DFT results

When MgZnPtO4 (Imma) is calculated with DFT-r2SCAN, the linear pressure coefficient of Eg is 11.2 meV/GPa, the theoretical V(dE_g/dV) is -1.79 eV, the theoretical logarithmic volume derivative of the minimum direct bandgap is -1.79 eV and the hydrostatic bulk modulus is 160 GPa. When Cs2LiAlH6 (P-3m1) is calculated with DFT-r2SCAN, the linear pressure coefficient of Eg is 182 meV/GPa, the theoretical V(dE_g/dV) is -3.52 eV, the theoretical logarithmic volume derivative of the minimum direct bandgap is -3.43 eV and the hydrostatic bulk modulus is 19.4 GPa. We ran r²SCAN+U on Mn8O13F3 (Pm) and found that its linear pressure coefficient of Eg is -2.8 meV/GPa, its theoretical V(dE_g/dV) is 0.45 eV, its theoretical logarithmic volume derivative of the minimum direct bandgap is 2.65 eV, its d ln μ/d ln V of the magnetic moment μ is 0.35 and its hydrostatic bulk modulus is 160 GPa. We ran r²SCAN+U on CaV2O(PO4)2 (Pnma) and found that its linear pressure coefficient of Eg is 6.9 meV/GPa, its theoretical V(dE_g/dV) is -0.62 eV, its theoretical logarithmic volume derivative of the minimum direct bandgap is -0.62 eV, its d ln μ/d ln V of the magnetic moment μ is 0.08 and its hydrostatic bulk modulus is 90.3 GPa. When Nb5O12F (Pmma) is calculated with DFT-r2SCAN, the linear pressure coefficient of Eg is 10.0 meV/GPa, the theoretical V(dE_g/dV) is -1.98 eV and the hydrostatic bulk modulus is 198 GPa. We ran r²SCAN+rVV10 on tetragonal bismuth oxide bromide and found that its linear pressure coefficient of Eg is -45.7 meV/GPa, its theoretical V(dE_g/dV) is 1.42 eV and its hydrostatic bulk modulus is 31.1 GPa. When Cs4SnO4 (P21/c) is calculated with r²SCAN+rVV10, the linear pressure coefficient of Eg is 154 meV/GPa, the theoretical V(dE_g/dV) is -4.31 eV, the theoretical logarithmic volume derivative of the minimum direct bandgap is -4.57 eV and the hydrostatic bulk modulus is 28.0 GPa. When Ba(O2)5 (P4/mcc) is calculated with r²SCAN+rVV10, the linear pressure coefficient of Eg is 43.5 meV/GPa, the theoretical V(dE_g/dV) is -1.44 eV, the theoretical logarithmic volume derivative of the minimum direct bandgap is -1.44 eV, the d ln μ/d ln V of the magnetic moment μ is 0.46 and the hydrostatic bulk modulus is 33.1 GPa. When MnF5 (Pnma) is calculated with r²SCAN+U+rVV10, the linear pressure coefficient of Eg is -69.5 meV/GPa, the theoretical V(dE_g/dV) is 1.20 eV, the theoretical logarithmic volume derivative of the minimum direct bandgap is 1.20 eV, the d ln μ/d ln V of the magnetic moment μ is 0.00 and the hydrostatic bulk modulus is 17.3 GPa. We ran r²SCAN+rVV10 on In2P2S6 (Pc) and found that its linear pressure coefficient of Eg is -234 meV/GPa, its theoretical V(dE_g/dV) is 4.09 eV and its hydrostatic bulk modulus is 17.5 GPa. We ran DFT-r2SCAN on NaCu3F7 (C2/c) and found that its linear pressure coefficient of Eg is -15.8 meV/GPa, its theoretical V(dE_g/dV) is 1.04 eV, its theoretical logarithmic volume derivative of the minimum direct bandgap is 1.01 eV, its d ln μ/d ln V of the magnetic moment μ is 0.03 and its hydrostatic bulk modulus is 66.1 GPa. We ran r²SCAN+rVV10 on AgBSe2 (P-1) and found that its linear pressure coefficient of Eg is -179 meV/GPa, its theoretical V(dE_g/dV) is 2.86 eV, its theoretical logarithmic volume derivative of the minimum direct bandgap is 2.86 eV and its hydrostatic bulk modulus is 16.0 GPa. When Fe2Ge3O8 (C2/m) is calculated with r²SCAN+U, the linear pressure coefficient of Eg is 26.8 meV/GPa, the theoretical V(dE_g/dV) is -4.28 eV, the theoretical logarithmic volume derivative of the minimum direct bandgap is -4.04 eV, the d ln μ/d ln V of the magnetic moment μ is 0.02 and the hydrostatic bulk modulus is 160 GPa. We ran r²SCAN+rVV10 on C10H18N2O7 (Pc) and found that its linear pressure coefficient of Eg is -9.4 meV/GPa, its theoretical V(dE_g/dV) is 0.21 eV, its theoretical logarithmic volume derivative of the minimum direct bandgap is -0.38 eV and its hydrostatic bulk modulus is 22.6 GPa. We ran DFT-r2SCAN on LaY3V4O16 (C222) and found that its linear pressure coefficient of Eg is 7.3 meV/GPa, its theoretical V(dE_g/dV) is -0.95 eV and its hydrostatic bulk modulus is 130 GPa. We ran r²SCAN+U on CaFe4(PO4)4 (P1) and found that its linear pressure coefficient of Eg is -58.5 meV/GPa, its theoretical V(dE_g/dV) is 0.79 eV, its theoretical logarithmic volume derivative of the minimum direct bandgap is 1.52 eV, its d ln μ/d ln V of the magnetic moment μ is 0.03 and its hydrostatic bulk modulus is 13.4 GPa. When K3YF6 (P21/c) is calculated with DFT-r2SCAN, the linear pressure coefficient of Eg is 135 meV/GPa, the theoretical V(dE_g/dV) is -4.60 eV, the theoretical logarithmic volume derivative of the minimum direct bandgap is -5.18 eV and the hydrostatic bulk modulus is 34.0 GPa. When Mg(NH3)(H5BN)2 (P21/c) is calculated with r²SCAN+rVV10, the linear pressure coefficient of Eg is 55.1 meV/GPa, the theoretical V(dE_g/dV) is -0.97 eV, the theoretical logarithmic volume derivative of the minimum direct bandgap is -0.69 eV and the hydrostatic bulk modulus is 17.7 GPa. When Rb3ZnNi2F9 (P-3m1) is calculated with r²SCAN+U, the linear pressure coefficient of Eg is 11.0 meV/GPa, the theoretical V(dE_g/dV) is -0.93 eV, the theoretical logarithmic volume derivative of the minimum direct bandgap is -0.88 eV, the d ln μ/d ln V of the magnetic moment μ is 0.02 and the hydrostatic bulk modulus is 84.9 GPa. We ran r²SCAN+rVV10 on C16H20Co3N14O12 (P-1) and found that its linear pressure coefficient of Eg is 26.2 meV/GPa, its theoretical V(dE_g/dV) is -0.58 eV, its theoretical logarithmic volume derivative of the minimum direct bandgap is -0.61 eV, its d ln μ/d ln V of the magnetic moment μ is 0.00 and its hydrostatic bulk modulus is 22.0 GPa. We ran r²SCAN+rVV10 on Ca3SbTe (Cmce) and found that its linear pressure coefficient of Eg is -24.0 meV/GPa, its theoretical V(dE_g/dV) is 0.89 eV, its theoretical logarithmic volume derivative of the minimum direct bandgap is 0.31 eV and its hydrostatic bulk modulus is 37.3 GPa. When huntite-type gadolinium chromium borate is calculated with r²SCAN+U, the linear pressure coefficient of Eg is 21.9 meV/GPa, the theoretical V(dE_g/dV) is -4.02 eV, the theoretical logarithmic volume derivative of the minimum direct bandgap is -4.39 eV, the d ln μ/d ln V of the magnetic moment μ is 0.09 and the hydrostatic bulk modulus is 183 GPa. We ran DFT-r2SCAN on ZrO(SO4) (C2/c) and found that its linear pressure coefficient of Eg is 22.9 meV/GPa, its theoretical V(dE_g/dV) is -1.05 eV, its theoretical logarithmic volume derivative of the minimum direct bandgap is -1.04 eV and its hydrostatic bulk modulus is 45.9 GPa. We ran r²SCAN+rVV10 on C6H11NO (C2/c) and found that its linear pressure coefficient of Eg is -86.8 meV/GPa, its theoretical V(dE_g/dV) is 0.98 eV, its theoretical logarithmic volume derivative of the minimum direct bandgap is 0.82 eV and its hydrostatic bulk modulus is 11.3 GPa.